orthorhombic TlZnVF₆ (space group Imma, #74) | hybrid DFT (HSE06) | calculated band gap 3.7 eV
monoclinic ordered Cs₀.₅Rb₀.₅TlBr₂ (space group P2/m, #10) | hybrid DFT (HSE06) | calculated band gap 3.9 eV
tetragonal Zr₄TiIn₃ (space group I4/mmm, #139) | DFT (r2SCAN) | calculated band gap 0.0 eV
tetragonal CaZnO₂ (space group I4₁/amd, #141) | DFT (LDA) | calculated band gap 2.4 eV